{"compound": "SrIn2AsP", "space_group": "P2_1/m, #11", "method": "r2SCAN+rVV10", "volume of the unit cell [Å³]": 533.8, "number of formula units Z": 4}
{"compound": "Cs2PtAuF6", "space_group": "Fm-3m, #225", "method": "PW91", "cell volume V (40 atoms) [Å³]": 744.4, "volume per atom [Å³]": 18.61}